Calculated properties

Formula  Space group  Theory  Remark  Total spin moment [μB/formula unit]
Au2Bi  Fd-3m  PBE  -  0.00
FePdCo  Imm2, No. 44  PBEsol  another spin order may be lower  4.75
manganese tungstate  Cm, No. 8  BEEF-vdW  -  0.00
scandium oxychloride  Pmmn, No. 59  optB86b-vdW  -  0.00
PaScRa₂O₆  Fm3̄m, No. 225  PBE  -  0.00
W₂OF₈  P1, No. 1  r2SCAN+U+rVV10  -  0.00
WCr₂AlO₈  Imm2, No. 44  PBE+U  -  5.00
IrNdSi₃  I4mm, No. 107  r2SCAN  4f moments left out  0.00
Rh₂Co  Cm, No. 8  r2SCAN  -  3.30
MnCa₇Sr₂₄O₃₂  R3m, No. 160  r2SCAN  the magnetic order is undecided  5.00
olivine lithium nickel phosphate  -  optB86b-vdW  in its own antiferromagnetic order  0.00
SnGeTeS  R3m, No. 160  HSE06+D3  -  0.00
zinc oxide  F4̄3m, No. 216  HSE06  -  0.00
MoAu₂Pd₂Te₅  Cmcm, No. 63  r2SCAN+rVV10  -  0.00
VRb₂F₄  I4/mmm, No. 139  WC  -  0.00
SrAu  Cmcm  r2SCAN  -  0.00
BiPb₂Ca₄  I4̄2d, No. 122  PBEsol  -  0.00
CeFe8Rh4  I4/mmm  r2SCAN  -  25.05
Lu2Co3CuB4  P-4m2  r2SCAN  -  0.00
Ga₂Cs₂GeAs₄  C2/c, No. 15  r2SCAN  -  0.00
layered LiCrO2  R-3m  r2SCAN+U  -  0.00
BaHg3Sc2Os2O12  Pn-3  r2SCAN+rVV10  -  0.00
FeNiLiO₄  C2/m, No. 12  r2SCAN  -  3.00
Co₂NbLiH₆  Fm3̄m, No. 225  r2SCAN  -  1.25
VPu₂CrO₆  P2₁/c, No. 14  r2SCAN  -  9.0
gold(III) oxide  Fdd2, No. 43  r2SCAN  -  0.00
B33 NiZr  -  PBEsol  -  0.00
AlMnLa₂O₆  P4/mmm, No. 123  HSE06  doubtful; other calculations of this phase find no net moment  4.0
lutetium pyrogermanate  P2₁, No. 4  r2SCAN  -  0.00
TiAg  Pm-3m  PBE  another spin order may be lower  1.06
copper(II) hexafluorozirconate  I4/m, No. 87  TASK  other calculations of this phase find no net moment  1.00
RuCoCuAl  F-43m  HISS  another spin order may be lower  1.89